First-principles data

r²SCAN run on Ca₄CdIn₃ (space group I4/mmm, No. 139) finished: modulus of rigidity = 23 GPa, Young's modulus (Y) = 58 GPa
r²SCAN run on PtAuGa₂ (space group Pmc2₁, No. 26) finished: modulus of rigidity = 44.3 GPa, Young's modulus (Y) = 119 GPa, Poisson coefficient = 0.34, ρ = 13.2 g/cm3, B = 124 GPa, universal anisotropic index = 1.4
r²SCAN run on Y₄GaAsS₂ (space group P2/m, No. 10) finished: modulus of rigidity = 49.5 GPa, Young's modulus (Y) = 122 GPa, Poisson coefficient = 0.24, ρ = 5.03 g/cm3, B = 77.5 GPa, universal anisotropic index = 0.73
GGA-PBEsol run on Ca₂PdGa₇ (space group P-4m2, No. 115) finished: modulus of rigidity = 21 GPa, Young's modulus (Y) = 56 GPa
r²SCAN run on MgGaAlS4 (space group I-4) finished: modulus of rigidity = 24.2 GPa, Young's modulus (Y) = 61.5 GPa, Poisson coefficient = 0.27, ρ = 2.67 g/cm3, B = 44.5 GPa, universal anisotropic index = 1.3
r2SCAN+rVV10 run on NaInO₂ (space group R-3m, No. 166) finished: modulus of rigidity = 66 GPa, Young's modulus (Y) = 165 GPa
r²SCAN run on Zr₅CuSn₃ (space group P6₃/mcm, No. 193) finished: modulus of rigidity = 70 GPa, Young's modulus (Y) = 176 GPa
r²SCAN run on Pd6AlBi (space group P4/mmm) finished: modulus of rigidity = 53.7 GPa, Young's modulus (Y) = 145 GPa, Poisson coefficient = 0.35, ρ = 11.5 g/cm3, B = 160 GPa, universal anisotropic index = 0.33
r²SCAN run on BaRu₂Ge₂ (space group Fddd, No. 70) finished: modulus of rigidity = 38.8 GPa, Young's modulus (Y) = 104 GPa, Poisson coefficient = 0.33, ρ = 7.45 g/cm3, B = 99.5 GPa, universal anisotropic index = 0.88
r2SCAN+rVV10 run on Pr₄AsSe₃ (space group I4/mmm, No. 139) finished: modulus of rigidity = 40 GPa, Young's modulus (Y) = 102 GPa
r²SCAN run on BaCuO₂ (space group Cmcm, No. 63) finished: modulus of rigidity = 36.5 GPa, Young's modulus (Y) = 96.3 GPa, Poisson coefficient = 0.32, ρ = 5.87 g/cm3, B = 83.5 GPa, universal anisotropic index = 0.97; vs experiment: BaCuO2 (Im-3m): bulk modulus 114 GPa
r²SCAN run on KCuGeS3 (space group C2/c) finished: modulus of rigidity = 17 GPa, Young's modulus (Y) = 43 GPa